| Compound | Space group | System | Functional | Remark | Theoretical largest energy gap near the Fermi level [eV] | Theoretical electronic gap between occupied and empty levels [eV] |
|---|---|---|---|---|---|---|
| LaY3O6 | R3 | neutral Li interstitial, 30-atom cell | OFR2 | - | 3.497 | 0.653 |
| In3GaSeS3 | Pm | Si incorporated on the In sublattice (next to 1 In and 3 S), substituted fraction x = 1/12 | r²SCAN+rVV10 | - | 1.072 | 0.000 |
| InAl3As3Sb | P3m1 | neutral As-on-Sb antisite defect, cell size N_atoms = 32 | DFT (LDA) | - | 0.331 | 0.331 |
| Cd4HgS3Se2 | Cm | Cu substituting for Cd (next to 4 Se), 1 in 12 | mBEEF | doubtful: the moment doesn't fit the electron count, so bands are partly filled on this k-mesh | 0.479 | 0.000 |